DFT results

At the MS-B86bl level, PtSn4 (Ccce) shows an electronic density of states near the Fermi level (within about 0.2 eV) of 0.300 states/eV per atom.
According to r²SCAN+U, Ni4Pd2O9 (P-3c1) has a saturation magnetisation μ_0M_s of 0.47 T and a spin polarisation at the Fermi level of 100 %.
According to r²SCAN+SOC, electrons in Ag2CuPSe4 (I-4) (remark: The undoped crystal's own electrons and holes change the coefficient by 10 μV/K or more up to 10¹⁸ per cm³ at 900 K, and the second set's often at heavier doping and lower temperature too. Those values hang on the gap, and on giving electrons and holes the same relaxation time. r2SCAN usually makes a gap too narrow. HSE06 gives these bands a gap of 1.22 eV) has a max. power factor/τ (Seebeck magnitude ≥ 100 μV/K, T = 300 K) of 1.2 ×10¹⁰ W/(m K² s) and a max. power factor/τ (Seebeck magnitude ≥ 100 μV/K, T = 600 K) of 3.4 ×10¹⁰ W/(m K² s).
According to r²SCAN+D3(BJ)-ATM, C6 Hf1 Ta2 V3 (P4/mmm) has an electronic density of states near the Fermi level (within about 0.4 eV) of 0.478 states/eV per atom.
According to r²SCAN+rVV10, Ba2TiSe4 (Pnma) has a calculated smallest direct gap of 1.92 eV.
At the r²SCAN level, Ba1 Ga2 Ge2 Sr2 (Immm) shows a relative increase in electrical resistivity with temperature at 300 K of 0.35 % per K, a ρ(77 K) of 19 μΩ·cm, a ρ_wire (8 nm, 300 K, best of three axes) of 66 μΩ·cm, a current-weighted MFP at 300 K of 5.1 nm, a Drude relaxation time at 300 K of 9.7 fs and an electron thermal conductivity ke at 300 K (WF law) of 8.0 W/m-K.
According to r²SCAN, Bi1 Hf6 In1 (Pm-3) has a hafnium site moment of 0.07 μB.
According to r²SCAN, B1 Ga1 H5 N1 O9 P2 (P21/c) has a stiffness matrix element C44 of 28.0 GPa, a stiffness matrix element C55 of 30.3 GPa, a stiffness matrix element C66 of 51.6 GPa, a stiffness matrix element C15 of 18.0 GPa, a stiffness matrix element C25 of 15.9 GPa and a stiffness matrix element C35 of 14.6 GPa.
At the r²SCAN level, a (111) slab of CsCl-type IrGa (top layer a half-occupied layer of Ga, then Ir) shows an E_vac − EF of 4.62 eV.
At the r²SCAN+U level, Mn1 O3 Tm1 (P63cm) shows a principal component of the electric field gradient at the manganese site of 1.54 ×10²¹ V/m², an asymmetry parameter η of the Mn EFG tensor of 0.15, an absolute value of the nuclear quadrupole coupling constant of manganese of 12.3 MHz and a Mn NQR frequency ν_NQR (highest line) of 3.66 MHz.
At the r²SCAN level, the (100) surface of Ti2Fe2RhIrAl2 (P-4m2) (ending in TiFeIrAl over TiFeRhAl, from the bulk band edges) shows a surface EA of 4.17 eV.
At the r²SCAN level, Co1 Fe1 Rh1 V1 (I-4m2) shows a V/N of 12.6 Å³/atom.
According to r²SCAN+DMFT at 600 K with a fixed double counting, Co1 Ni3 (P63/mmc) (double counting: fixed, bands: r2scan, kelvin: 600) has a magnetic-ion share of the DMFT DOS at the gap edge where that share is smaller (0 if gapless or if a wide band sets the gap) of 0.00 %.
At the r²SCAN level, Fe1 Li4 O12 Po3 (P2) shows an E(VB) − E(VB−1) in the spin channel of the valence-band maximum of 0.00 eV.
According to HSE06, La_Si in amorphous silicon-nitrogen-oxygen (36.4 at.% Si, 18.2 at.% N and 45.5 at.% O) (remark: this method missed its lab check in oxides; a learned potential made the glass; HSE06 spreads holes too much in silica; only 3 of 6 sites gave a value) has a spread (1σ) across sites of the vertical defect level above Ev for charge -1 to 0 of 0.26 eV.
At the r²SCAN+SOC level, ordered In2.5Al0.5Cl4 (F-43m) shows a spin-orbit-induced spin splitting in the valence band of 10 meV, a conduction-band spin-orbit splitting ΔSO of 0.053 eV and an energy separation of the spin-split conduction bands of 0.00 meV.
According to r²SCAN, Ag1 Ca3 Sr1 (Cm) has a hull distance of 22 meV per atom, an atomization energy per atom of 2.30 eV per atom and a mass per unit volume of 2.74 g/cm3.
At the LDA level, Si1 W1 (P213) (+3% axial strain in the [111] direction) shows an electronic density of states near the Fermi level (within about 0.2 eV) of 0.567 states/eV per atom.
At the HSE06 level, C8H5FeNO2S (P21/m) shows a calculated band gap of 4.08 eV.
At the HSE06 level, Ge1 Si2 Sn3 (C2221) shows an energy relative to the I-4m2 ordering of -0.636 meV per atom.
According to r²SCAN, Cu1 Mg1 Ni2 (I4/mmm) has a free-carrier plasma frequency of 5.48 eV, an rms electron group velocity at EF of 4.96 ×10⁵ m/s, a ρ0 × λ of 8.55 ×10⁻¹⁶ Ω m², a minimum plasma frequency of 5.31 eV, a plasma frequency along the direction where it is highest of 5.80 eV and a resistivity–mean free path product along the best axis of 8.22 ×10⁻¹⁶ Ω m².
According to HSE06, C19H16ClNO3 (P21) has a calculated band gap of 3.15 eV.
According to r²SCAN+rVV10, amorphous Ta58Pb31Al11 oxide (remark: a learned potential made the glass; this method failed its lab check; its conductivities tend to be low) has an Allen–Feldman κ at 100 K of 0.275 W/m-K, an Allen–Feldman κ at 150 K of 0.367 W/m-K, an Allen–Feldman κ at 200 K of 0.435 W/m-K, an Allen–Feldman κ at 250 K of 0.486 W/m-K, an Allen–Feldman κ at 400 K of 0.573 W/m-K and an Allen–Feldman κ at 500 K of 0.601 W/m-K.
According to r²SCAN+U, Mn1 O4 Zn3 (Pmn21) has an effective density of states at the valence band edge at 300 K of 4.5e+19 cm^-3, an E(VB) − E(VB−1) in the spin channel of the valence-band maximum of 0.00 eV and a depth of the opposite-spin valence-band top below the VBM of 1.16 eV.
At the r²SCAN+SOC level, free holes in Al1 P1 Si1 (R3m) shows a thermopower S with 1e+18 carriers/cm³ at 600 K of 594 μV/K, a thermopower S with 1e+19 carriers/cm³ at 600 K of 397 μV/K, a thermopower S with 1e+20 carriers/cm³ at 600 K of 207 μV/K and a thermopower S with 1e+21 carriers/cm³ at 600 K of 63 μV/K.
At the SOGGA level, F_O (site 2 of 6) in La1 Nb1 O6 Ti1 (C2) (1 in every 24 substituted) (remark: doubtful: it includes the strain energy of another functional's geometry) shows a substitution energy of 0.36 eV.
According to r²SCAN with HSE06 band edges, N_Al in beta-Ca3Al2N4 has a N_unpaired (q = +2) of 0.00, a N_unpaired (q = 0) of 0.00, a N_unpaired (q = -1) of 1, a N_unpaired (q = -2) of 2, a N_unpaired (q = -3) of 1 and a N_unpaired (q = -4) of 0.00.
At the HSE06 level, Cd substituting for Sb in a sheet of Bi4Sb2SeTe8 (1 in 4) shows a calculated largest energy gap near the Fermi level of 1.074 eV and a calculated electronic gap between occupied and empty levels of 0.000 eV.
At the r²SCAN+rVV10 level, Br2 O1 Pu1 (Immm) shows an effective mass of electrons of 3.40 m₀.
At the r²SCAN level, Ho1 Pt1 Si1 (Pnma) (remark: 4f levels left out) shows a calculated fundamental gap including spin–orbit effects of 0.00 eV.
According to r²SCAN+rVV10, Al1 Ga1 Se3 Te1 Zn1 (P1) has a rigidity modulus of 26.1 GPa, an E of 65.4 GPa, a lateral contraction ratio ν of 0.25, a mass per unit volume of 4.92 g/cm3, a bulk modulus −V(∂P/∂V) of 43.8 GPa and a Ranganathan–Ostoja-Starzewski anisotropy index of 1.0.
At the PET-OMat-S (machine-learned potential) level, As1 Cd6 K3 P5 Rb3 (P31m) shows a ΔHf of -0.35 eV per atom.